Calculated properties

compound & symmetry & method & remark & total magnetic moment [μB/formula unit] \\
\hline
Fe2Co4InAl & No. 166 & r2SCAN+rVV10 & another spin order may be lower & 10.39 \\
RaIr2Ge2 & No. 139 & r2SCAN+rVV10 & - & 0.00 \\